Calculated properties

1. P4Se3O4 [Amm2]: HSE06 (remark: doubtful: it relaxed to a cell whose proportions differ from the given one's by over 8%) cell volume (22 atoms) 508.7 Å³, volume per atom 23.12 Å³
2. InAl3P2Sb2 [Cm]: HSE06 cell volume (16 atoms) 413.6 Å³, volume per atom 25.85 Å³
3. cubic Laves phase HoIr2: B3LYP cell volume (24 atoms) 438.0 Å³
4. Fe2Ga [Pnma]: r2SCAN cell volume 149.3 Å³, number of atoms in the cell 12
5. Cu2Fe2TeO6 [C2/m]: PBEsol cell volume 252.7 Å³, number of formula units Z 2, volume per atom 11.48 Å³
6. PbCNi3 [Pm-3m]: MACE-MPA-0 (machine-learned potential) cell volume 61.42 Å³, number of formula units Z 1
7. KSr3AlTiRu2O12 [Fd-3m]: r2SCAN cell volume (Z = 16) 3728 Å³
8. RbLiY2O4 [P2/m]: r2SCAN cell volume (16 atoms) 241.4 Å³
9. chalcopyrite AgInTe2: HSE06 cell volume 547.2 Å³, number of atoms in the cell 16
10. Nb2Sn3S10 [C2/m]: r2SCAN+D3(BJ) cell volume (Z = 2) 673.4 Å³
11. Rb2Pt(CN)4 [Imma]: r2SCAN cell volume 928.4 Å³, number of atoms in the cell 44
12. Na3MoO4 [Pmn2_1]: r2SCAN+U cell volume (Z = 2) 247.4 Å³, volume per atom 15.46 Å³
13. Ir3Pt [Pmmn]: MACE-MPA-0 (machine-learned potential) cell volume 116.7 Å³, number of formula units Z 2
14. TaV5N10 [Cm]: MACE-MPA-0 (machine-learned potential) cell volume (Z = 2) 351.0 Å³
15. Sn2PtS4Se2 [P3m1]: rVV10 cell volume (9 atoms) 207.3 Å³, volume per atom 23.03 Å³
16. NbCrP3 [Pmc21]: r2SCAN+rVV10 cell volume (10 atoms) 147.7 Å³